Compound & Space group & System & Method & Result & measured \\
\hline
O7 Ti4 & C2/m & - & r2SCAN+rVV10 & ρ$_{calc}$ 4.32 g/cm³; energy of cohesion 6.88 eV atom⁻¹; Fermi-level density of states 0.295 per eV per atom & O7 Ti4 (triclinic, P-1): density 4.32 g/cm³ (X-ray density), cohesive energy 6.5843 eV per atom (0 K) \\
ScHfNi2 & Fm-3m & - & r2SCAN & ρ$_{calc}$ 9.03 g/cm³; energy of cohesion 5.35 eV atom⁻¹; Fermi-level density of states 0.75 per eV per atom & - \\
Cl7 Co2 Cs3 O4 & Amm2 & - & r2SCAN+U+rVV10 & ρ$_{calc}$ 3.46 g/cm³; ΔE vs. competing phases 35 meV atom⁻¹ & - \\
Cl6 Mo1 V1 & R$\bar{3}$ & - & r2SCAN+U+rVV10 & ρ$_{calc}$ 3.44 g/cm³; ΔE vs. competing phases 66 meV atom⁻¹ & - \\
H6 Os1 Sr2 & Fm$\bar{3}$m & - & PBE & ρ$_{calc}$ 5.51 g/cm³; ΔE vs. competing phases -213 meV atom⁻¹; energy of cohesion 3.38 eV atom⁻¹ & - \\
As1 Ge1 In1 O6 & P312 & - & r2SCAN & ρ$_{calc}$ 6.30 g/cm³; ΔE vs. competing phases -17 meV atom⁻¹; energy of cohesion 4.60 eV atom⁻¹ & - \\
Co1 S4 Ti2 & Fd$\bar{3}$m & - & PBEsol & ρ$_{calc}$ 4.04 g/cm³; Fermi-level density of states 0.68 per eV per atom & - \\
K1 Sb2 Sn2 & R$\bar{3}$m & - & r2SCAN+rVV10 & ρ$_{calc}$ 5.21 g/cm³; ΔE vs. competing phases 23 meV atom⁻¹; energy of cohesion 2.95 eV atom⁻¹; Fermi-level density of states 0.44 per eV per atom & - \\
cubic perovskite KNiF$_{3}$ & Pm$\bar{3}$m & - & PBE & ρ$_{calc}$ 3.84 g/cm³; ΔE vs. competing phases -23 meV atom⁻¹; energy of cohesion 4.02 eV atom⁻¹ & density 3.99 g/cm³ (perovskite) \\
B8 Th1 Y1 & Cmmm & - & r2SCAN & ρ$_{calc}$ 6.43 g/cm³; ΔE vs. competing phases 5 meV atom⁻¹; energy of cohesion 6.61 eV atom⁻¹; Fermi-level density of states 0.17 per eV per atom & - \\
Co1 O6 U2 & C2/c & - & r2SCAN+U & ρ$_{calc}$ 9.12 g/cm³ & - \\
Ge2 Hf1 N4 & R$\bar{3}$m & without spin polarization & r2SCAN+rVV10 & ρ$_{calc}$ 7.60 g/cm³; energy of cohesion 5.59 eV atom⁻¹ & - \\
LaPt3 & P63/mmc & - & r2SCAN & ρ$_{calc}$ 15.73 g/cm³; ΔE vs. competing phases 187 meV atom⁻¹; energy of cohesion 6.08 eV atom⁻¹; Fermi-level density of states 0.84 per eV per atom & - \\
F6 Fe2 Na1 & P1 & - & r2SCAN+U & ρ$_{calc}$ 3.25 g/cm³; ΔE vs. competing phases 53 meV atom⁻¹ & - \\
Au1 Tb1 Zn1 & Pnma & - & PBE & ρ$_{calc}$ 11.21 g/cm³; ΔE vs. competing phases -28 meV atom⁻¹; Fermi-level density of states 0.57 per eV per atom & - \\
Pd1 Pt2 Si6 & I4/mmm & - & r2SCAN & ρ$_{calc}$ 7.69 g/cm³; ΔE vs. competing phases 99 meV atom⁻¹; energy of cohesion 5.15 eV atom⁻¹; Fermi-level density of states 0.25 per eV per atom & - \\